Calculated properties

Task: estimate the r2SCAN+rVV10 result for BiSc2F3 [Cmcm].
Answer: unit cell volume (24 atoms) 459.1 Å³